Calculated properties

ordered Cs₀.₅K₁.₅MgPb (space group Pm), Sc dopant on a Mg site (ScMg), 1 in every 8 substituted; SOGGA; calculated energy of the lowest unoccupied state relative to the highest occupied state: 0.000 eV
In₆N₂P₃As (space group Cm); hybrid DFT (HSE06); calculated energy of the lowest unoccupied state relative to the highest occupied state: 0.033 eV